Computed values

## RuTi3 (Immm, no. 71)
r2SCAN+SOC results
density of states within about 0.2 eV of the Fermi level: 1.004 states/eV per atom

## AlPd3 (Pm-3m, no. 221)
LDA results
density of states within about 0.2 eV of the Fermi level: 0.785 states/eV per atom
mean Fermi velocity: 3.617 10⁵ m/s

## In2La3Si (P-3m1, no. 164)
r²SCAN results
density of states within about 0.2 eV of the Fermi level: 0.469 states/eV per atom
Drude plasma energy (mean over directions): 3.003 eV
Drude plasma energy (in the basal plane): 2.881 eV
Drude plasma energy (along c): 3.234 eV
resistivity times mean free path, ρλ (mean over directions): 28.20 10⁻¹⁶ Ω m²
resistivity times mean free path, ρλ (in the basal plane): 29.56 10⁻¹⁶ Ω m²

## CaOs2Al3 (P4/mmm)
TM results
density of states within about 0.2 eV of the Fermi level: 0.694 states/eV per atom

## Sn2Au2MgSr (P-3m1, no. 164), constrained to the SrMgAu2Ga2 lattice
r2SCAN+SOC results
density of states within about 0.2 eV of the Fermi level: 0.335 states/eV per atom

## Al2Fe3Ge (P-3m1, no. 164), constrained to the Fe3Al2Si lattice
WC results
density of states within about 0.2 eV of the Fermi level: 0.912 states/eV per atom
spin polarisation near the Fermi level: -38.12 %
largest spin moment on one atom: 0.362 μB

## Al4Ni3Ru (P4/mmm, no. 123), (110)-oriented surface, 10.4 Å thick film
GGA-PBEsol results
density of states within about 0.2 eV of the Fermi level: 0.499 states/eV per atom

## Sn6SiGe3 (Imm2), at 0.5 GPa
r²SCAN results
density of states within about 0.2 eV of the Fermi level: 0.066 states/eV per atom

## AuLiSb2 (C2/m, no. 12)
optB88-vdW results
density of states within about 0.2 eV of the Fermi level: 0.417 states/eV per atom
mean Fermi velocity: 7.033 10⁵ m/s

## Ni5Ir (P-62m, no. 189)
HSE results
density of states within about 0.2 eV of the Fermi level: 0.317 states/eV per atom
spin polarisation near the Fermi level: -24.86 %
largest spin moment on one atom: 1.033 μB

## Pd2V (Immm, no. 71), -1.6% strain applied along the [001] axis
GGA-PBEsol results
density of states within about 0.2 eV of the Fermi level: 0.820 states/eV per atom
mean Fermi velocity: 4.074 10⁵ m/s
energy relative to the unstrained cell: 2.537 meV/atom
uniaxial stress, positive in tension: -3.753 GPa

## Sr2PtCoSi2 (P-4m2)
HSE12s results
density of states within about 0.2 eV of the Fermi level: 0.261 states/eV per atom

## Ga2Ti2Mg (P4/mbm, no. 127)
HSE results
density of states within about 0.2 eV of the Fermi level: 0.308 states/eV per atom

## Ta3S2 (I4/mmm)
GGA-PBEsol results
density of states within about 0.2 eV of the Fermi level: 0.460 states/eV per atom

## LiY2Sb4 (P-4m2, no. 115)
optB88-vdW results
density of states within about 0.2 eV of the Fermi level: 0.405 states/eV per atom

## PtTiZr (I4mm, no. 107)
HISS+SOC results
density of states within about 0.2 eV of the Fermi level: 0.427 states/eV per atom
mean Fermi velocity: 6.344 10⁵ m/s

## AgSr5 (P4/mmm, no. 123)
HSE results
density of states within about 0.2 eV of the Fermi level: 0.926 states/eV per atom

## YLa2Al (I-4m2, no. 119)
HISS results
remark: doubtful: the average over energy may be far from the value at the Fermi level itself, and can even change the other way
density of states within about 0.2 eV of the Fermi level: 1.071 states/eV per atom

## silicon(IV) selenide (SiSe2) (Fd-3m, no. 227)
r²SCAN results
density of states within about 0.2 eV of the Fermi level: 0.811 states/eV per atom

## Zr4SnC2Sb (P-6m2)
GGA-PBEsol results
density of states within about 0.2 eV of the Fermi level: 0.483 states/eV per atom
shear modulus (Hill average): 71.80 GPa
Young's modulus (Hill average): 184.2 GPa
elastic constant C11: 205.1 GPa
elastic constant C12: 99.89 GPa
elastic constant C13: 105.0 GPa

## EuSb2O4I (P4/mmm, no. 123)
r²SCAN results
density of states within about 0.2 eV of the Fermi level: 0.389 states/eV per atom
spin polarisation near the Fermi level: 71.81 %
largest spin moment on one atom: 6.128 μB

## NbTiSe4 (P2/m, no. 10)
optB88-vdW results
density of states within about 0.2 eV of the Fermi level: 0.530 states/eV per atom

## Nb2Ta (C2/m), +1.5% uniaxial strain along [100]
rev-vdW-DF2 results
density of states within about 0.2 eV of the Fermi level: 1.450 states/eV per atom
mean Fermi velocity: 4.600 10⁵ m/s
energy relative to the unstrained cell: 1.651 meV/atom
uniaxial stress, positive in tension: 1.707 GPa

## SnInPt2Ba (P2_1/m, no. 11), (010)-oriented surface, 9.3 Å thick film
r2SCAN+SOC results
density of states within about 0.2 eV of the Fermi level: 0.494 states/eV per atom

## VHf2C3 (I4/mmm, no. 139)
OFR2 results
density of states within about 0.2 eV of the Fermi level: 0.376 states/eV per atom

## Ni2CoMoSi5 (Imm2, no. 44), +2% (100) biaxial strain
GGA-PBEsol results
density of states within about 0.2 eV of the Fermi level: 0.581 states/eV per atom
energy relative to the unstrained cell: 10.25 meV/atom
mean in-plane stress, positive in tension: 6.039 GPa

## NiAg2GeS4 (I-4, no. 82)
vdW-DF2 results
density of states within about 0.2 eV of the Fermi level: 0.491 states/eV per atom
spin polarisation near the Fermi level: -80.66 %
largest spin moment on one atom: 1.144 μB

## Rh4Mo (I4/mmm, no. 139)
vdW-DF-cx results
remark: doubtful
density of states within about 0.2 eV of the Fermi level: 1.134 states/eV per atom

## eta-AuSn4 (Ccce), +1.6% uniaxial strain along [100]
optB88-vdW results
density of states within about 0.2 eV of the Fermi level: 0.457 states/eV per atom

## Al3AuTi4 (P4/mmm, no. 123), constrained to the Ti4AuIn3 lattice
HSE results
density of states within about 0.2 eV of the Fermi level: 0.725 states/eV per atom

## RuPtNi2Al2 (P4mm), (110) surface, 5.9 Å film
LDA results
density of states within about 0.2 eV of the Fermi level: 1.009 states/eV per atom

## BaSbAs (P2_1/m, no. 11)
r2SCAN+SOC results
remark: doubtful
density of states within about 0.2 eV of the Fermi level: 0.270 states/eV per atom